crystal & space group & case & method & result \\
\hline
YGa & Cmcm & - & PBEsol & net magnetic moment 0.00 μB/atom \\
2D heterostructure PdS2/ZrSe2 & - & - & r2SCAN+rVV10 & binding energy 14.85 meV/Å²; spacing 3.229 Å; interface dipole -0.097 eV \\
triclinic C14H13BrClN3O3 & P-1, No. 2 & - & r2SCAN+rVV10 & nearest neighbours (H–O) 0.97 Å; nearest neighbours (H–N) 1.03 Å; nearest neighbours (C–H) 1.08 Å; nearest neighbours (C–O) 1.22 Å; nearest neighbours (C–N) 1.29 Å; nearest neighbours (C–C) 1.38 Å \\
orthorhombic MgHgS2 & Pmc2_1, No. 26 & - & r2SCAN & elastic constant (C44) 15.4 GPa; elastic constant (C55) 14.6 GPa; elastic constant (C66) 16.4 GPa \\
orthorhombic Au8Sn & Immm, No. 71 & - & r2SCAN & bulk modulus 137 GPa \\
monoclinic La2Ti2SiO9 & C2/m, No. 12 & Al on the Si site (AlSi) & r2SCAN with HSE06 band edges & emission width at 300 K (electron capture at charge 0) 0.75 eV \\
CoSbAs & P21/c & - & r2SCAN & calculated least direct gap 0.55 eV; calculated band gap with spin-orbit coupling 0.14 eV \\
MgTiPt & P-3m1 & - & r2SCAN & elastic constant (C11) 227 GPa; elastic constant (C12) 96.7 GPa; elastic constant (C13) 70.5 GPa; elastic constant (C33) 169 GPa; elastic constant (C44) 34.0 GPa; elastic constant (C14) -2.1 GPa \\